Compound, Symmetry, Theory, Result
GdYAg2O4, "P-3m1, #164", r2SCAN, average QTAIM charge of Ag 0.48 e; average QTAIM charge of Gd 2.13 e; average QTAIM charge of Y 2.23 e; average QTAIM charge of O -1.33 e
LiBC4N4 (lithium tetracyanoborate), "P-43m, #215", r2SCAN, average QTAIM charge of Li 0.91 e; average QTAIM charge of B 2.13 e; average QTAIM charge of C 0.60 e; average QTAIM charge of N -1.36 e
Mo6PtGe, "Pm-3, #200", r2SCAN, average QTAIM charge of Mo 0.34 e; average QTAIM charge of Pt -1.43 e; average QTAIM charge of Ge -0.63 e
LiCu2Ge, "Fm-3m, #225", r2SCAN, average QTAIM charge of Li 0.85 e; average QTAIM charge of Cu -0.18 e; average QTAIM charge of Ge -0.48 e
Ba2GeF8, "C2/m, #12", r2SCAN, average QTAIM charge of Ba 1.76 e; average QTAIM charge of Ge 2.81 e; average QTAIM charge of F -0.79 e
LiAl(SO4)2 (lithium aluminum sulfate), "C2/m, #12", r2SCAN, average QTAIM charge of Li 0.93 e; average QTAIM charge of Al 2.63 e; average QTAIM charge of S 4.14 e; average QTAIM charge of O -1.48 e
CaRhPN, "P4/nmm, #129", r2SCAN, average QTAIM charge of Ca 1.52 e; average QTAIM charge of Rh -0.29 e; average QTAIM charge of P 0.83 e; average QTAIM charge of N -2.05 e
Ba5In4, "C2/m, #12", r2SCAN, average QTAIM charge of Ba 1.04 e; average QTAIM charge of In -1.29 e
Y2Pd3, "Immm, #71", r2SCAN, average QTAIM charge of Y 1.72 e; average QTAIM charge of Pd -1.14 e
AgMgCl4, "P21/c, #14", r2SCAN+rVV10, average QTAIM charge of Ag 0.83 e; average QTAIM charge of Mg 1.74 e; average QTAIM charge of Cl -0.64 e
Ba2Pd4Sn3As, "P-4m2, #115", r2SCAN, average QTAIM charge of Ba 1.30 e; average QTAIM charge of Pd -0.70 e; average QTAIM charge of Sn 0.22 e; average QTAIM charge of As -0.47 e
NiAuAs2, "P-3m1, #164", r2SCAN, average QTAIM charge of Ni 0.13 e; average QTAIM charge of Au -0.15 e; average QTAIM charge of As 0.01 e
LaNi2Al9, I41/amd, r2SCAN, average QTAIM charge of La 1.31 e; average QTAIM charge of Ni -2.72 e; average QTAIM charge of Al 0.46 e
Mg3Co3(AsO4)4, "P21/c, #14", r2SCAN+U, average QTAIM charge of Mg 1.78 e; average QTAIM charge of Co 1.42 e; average QTAIM charge of As 2.84 e; average QTAIM charge of O -1.31 e
Cu3NbTe3S, R3m, r2SCAN+rVV10, average QTAIM charge of Cu 0.22 e; average QTAIM charge of Nb 1.39 e; average QTAIM charge of Te -0.41 e; average QTAIM charge of S -0.82 e
Ca3La3Sn4, "Amm2, #38", r2SCAN, average QTAIM charge of Ca 1.28 e; average QTAIM charge of La 1.04 e; average QTAIM charge of Sn -1.74 e
AgInTeS, "Cc, #9", r2SCAN+rVV10, average QTAIM charge of Ag 0.30 e; average QTAIM charge of In 1.08 e; average QTAIM charge of Te -0.50 e; average QTAIM charge of S -0.88 e
Sc3RhIr2, "P4/mmm, #123", r2SCAN, average QTAIM charge of Sc 1.62 e; average QTAIM charge of Rh -1.47 e; average QTAIM charge of Ir -1.69 e
CaAu4ZnAl2, "R-3m, #166", r2SCAN, average QTAIM charge of Ca 1.46 e; average QTAIM charge of Au -1.36 e; average QTAIM charge of Zn 0.63 e; average QTAIM charge of Al 1.68 e
Sc3IrGaAl2Ge2, Amm2, r2SCAN, average QTAIM charge of Sc 1.54 e; average QTAIM charge of Ir -3.63 e; average QTAIM charge of Ga -0.04 e; average QTAIM charge of Al 1.69 e; average QTAIM charge of Ge -2.16 e
Fr4RuO4, "I4/m, #87", r2SCAN+rVV10, average QTAIM charge of Fr 0.82 e; average QTAIM charge of Ru 1.42 e; average QTAIM charge of O -1.18 e
ordered Rb0.5Li0.5Cl, "Cmcm, #63", r2SCAN+rVV10, average QTAIM charge of Rb 0.86 e; average QTAIM charge of Li 0.90 e; average QTAIM charge of Cl -0.88 e
Rb2GeTeSeS, C2/m, r2SCAN+rVV10, average QTAIM charge of Rb 0.81 e; average QTAIM charge of Ge 1.02 e; average QTAIM charge of Te -0.73 e; average QTAIM charge of Se -0.96 e; average QTAIM charge of S -0.95 e
Li2InVF6, "P1, #1", r2SCAN+U, average QTAIM charge of Li 0.92 e; average QTAIM charge of In 0.94 e; average QTAIM charge of V 2.11 e; average QTAIM charge of F -0.82 e